First-principles data

LaSc2RuO6 in R3 by GGA-PBE (remark: another spin order may be lower) → total magnetic moment per formula unit 1.0 μB
Co₄FeNi₈ in C2/m by GGA-PBEsol → total magnetic moment 14.31 μB per formula unit
orthorhombic lutetium chromite by r²SCAN → net magnetic moment 0.00 μB per formula unit
Ru₅Sc₆ in Immm by r²SCAN → total magnetic moment 0.00 μB per formula unit
FeMo7 in Im-3m by GGA-PBE (remark: another spin order may be lower) → total magnetic moment 1.93 μB per formula unit
Ni₃Pt₂ in I4/mmm by r²SCAN → magnetic moment 3.07 μB/formula unit
Hg12Cd11AuO24 in C2/m by r²SCAN (remark: the magnetic order is undecided) → net magnetic moment 0.98 μB per formula unit
ZrV2S4 in Cm by r²SCAN → net moment 0.00 μB/formula unit
N₂V₃ in R-3c by r2SCAN+rVV10 → total magnetic moment 0.00 μB per formula unit
AlCMn₃ in Pm-3m by r²SCAN (remark: other calculations of this phase find no net moment) → magnetic moment 9.25 μB/formula unit
Cs₁₀P₂Te₃ in Cmmm by r²SCAN → magnetic moment 0.00 μB per formula unit
CaMo₆S₆Se₂ in R-3 by r²SCAN (remark: the magnetic order is undecided) → magnetic moment per formula unit 1.57 μB
Co4Zn3Ga7 in P63/mmc by r2SCAN+rVV10 (remark: the magnetic order is undecided) → total magnetic moment 0.00 μB per formula unit
CdMn₂OSe₂ in I-4m2 by r2SCAN+rVV10 → magnetic moment 0.00 μB per formula unit
AsSbTh in I4/mmm by r2SCAN+rVV10 → net magnetic moment 0.00 μB/formula unit
Fe₂O₉Sr₃Ti in P4/mmm by DFT-LDA → magnetic moment 6.69 μB/formula unit